Calculated properties

Compound  Space group  Theory  Result
Y2Zn16Si  R3m  r²SCAN  avg. Bader vol. (Y) 16.3 Å³; avg. Bader vol. (Zn) 15.2 Å³; avg. Bader vol. (Si) 19.4 Å³
CaGaIO6  P-31c  r²SCAN  avg. Bader vol. (Ca) 12.3 Å³; avg. Bader vol. (Ga) 7.0 Å³; avg. Bader vol. (I) 8.4 Å³; avg. Bader vol. (O) 14.3 Å³
Cs$_2$HgF$_4$  I4/mmm  r²SCAN  avg. Bader vol. (Cs) 35.8 Å³; avg. Bader vol. (Hg) 17.4 Å³; avg. Bader vol. (F) 16.2 Å³
Nb3V3B4  Amm2  r²SCAN  avg. Bader vol. (Nb) 12.9 Å³; avg. Bader vol. (V) 10.4 Å³; avg. Bader vol. (B) 10.7 Å³
BaNiGe  P2$_1$3  r²SCAN  avg. Bader vol. (Ba) 27.0 Å³; avg. Bader vol. (Ni) 18.8 Å³; avg. Bader vol. (Ge) 24.9 Å³
RhPt$_3$Bi$_4$  P2/m  r²SCAN  avg. Bader vol. (Rh) 19.3 Å³; avg. Bader vol. (Pt) 22.4 Å³; avg. Bader vol. (Bi) 23.4 Å³
Sr2Pd4AgGe3  P-4m2  r²SCAN  avg. Bader vol. (Sr) 18.3 Å³; avg. Bader vol. (Pd) 21.7 Å³; avg. Bader vol. (Ag) 19.9 Å³; avg. Bader vol. (Ge) 19.3 Å³
LaRh3Si2  P6/mmm  r²SCAN  avg. Bader vol. (La) 20.2 Å³; avg. Bader vol. (Rh) 18.5 Å³; avg. Bader vol. (Si) 12.0 Å³
Y$_2$Rh$_3$GaSi$_4$  P$\bar{4}$m2  r²SCAN  avg. Bader vol. (Y) 14.8 Å³; avg. Bader vol. (Rh) 21.2 Å³; avg. Bader vol. (Ga) 15.2 Å³; avg. Bader vol. (Si) 14.6 Å³
TaMn$_{12}$  Fmm2  r²SCAN  avg. Bader vol. (Ta) 18.4 Å³; avg. Bader vol. (Mn) 13.4 Å³
SrCo$_2$As$_2$  I4/mmm  r²SCAN  avg. Bader vol. (Sr) 18.6 Å³; avg. Bader vol. (Co) 13.1 Å³; avg. Bader vol. (As) 23.2 Å³
Rb3Bi5Cu2S10  Pnnm  r2SCAN+rVV10  avg. Bader vol. (Rb) 27.9 Å³; avg. Bader vol. (Bi) 22.0 Å³; avg. Bader vol. (Cu) 14.3 Å³; avg. Bader vol. (S) 29.9 Å³